{"formula": "TlHP2O7", "sg": "No. 14", "case": "mobile electrons", "xc": "r2SCAN + SOC", "highest power factor over relaxation time (300 K) [×10¹⁰ W/(m K² s)]": 3.1, "highest power factor over relaxation time (600 K) [×10¹⁰ W/(m K² s)]": 8.3, "highest power factor over relaxation time (900 K) [×10¹⁰ W/(m K² s)]": 14}
{"formula": "half-Heusler LiZnAs", "sg": "No. 216", "case": "positive charge carriers (holes)", "xc": "HSE06 + SOC", "highest power factor over relaxation time (300 K) [×10¹⁰ W/(m K² s)]": 7.7, "highest power factor over relaxation time (600 K) [×10¹⁰ W/(m K² s)]": 29, "highest power factor over relaxation time (900 K) [×10¹⁰ W/(m K² s)]": 58}
{"formula": "type-II clathrate Ge", "case": "positive charge carriers (holes)", "xc": "r2SCAN + SOC", "remark": "The undoped crystal's own electrons and holes change the coefficient by 10 μV/K or more up to 10¹⁸ per cm³ at 900 K, and the second set's often at heavier doping and lower temperature too. Those values hang on the gap, and on giving electrons and holes the same relaxation time. r2SCAN usually makes a gap too narrow. In the DFT code and without spin-orbit coupling, HSE06 gives these bands a gap of 1.43 eV", "highest power factor over relaxation time (300 K) [×10¹⁰ W/(m K² s)]": 14}
{"formula": "SrCaGeS4", "sg": "No. 11", "case": "positive charge carriers (holes)", "xc": "HSE06 + SOC", "highest power factor over relaxation time (300 K) [×10¹⁰ W/(m K² s)]": 9.0, "highest power factor over relaxation time (600 K) [×10¹⁰ W/(m K² s)]": 19, "highest power factor over relaxation time (900 K) [×10¹⁰ W/(m K² s)]": 25}